trigonal RbGeSbBr6 in P312 by r2SCAN+rVV10 => volume of the unit cell (9 atoms) 328.6 Å³
orthorhombic Bi2Pt3Sb in Cmcm by r2SCAN+rVV10 => cell volume V (Z = 4) 529.7 Å³